Simulation summary

Within HSE06 with spin–orbit coupling, the AlPSb (18.75% Sb)/In0.0625Al0.6875Ga0.25P interface on a (001) GaP substrate is found to have a conduction band discontinuity ΔE_c (positive if higher in the second layer) of 0.215 eV, a valence band discontinuity ΔE_v (positive if higher in the first layer) of 0.703 eV, a calculated band gap of the first layer of 1.244 eV and a calculated band gap of the second layer of 2.163 eV.
the InAlAs (43.75% In)/In0.3125Al0.125Ga0.5625Sb interface on a (110) AlAs0.25Sb0.75 substrate was studied in HSE06 with spin–orbit coupling, where its conduction band discontinuity ΔE_c (positive if higher in the second layer) equals 0.424 eV, its valence band discontinuity ΔE_v (positive if higher in the first layer) equals -0.967 eV, its calculated band gap of the first layer equals 1.01 eV and its calculated band gap of the second layer equals 0.471 eV.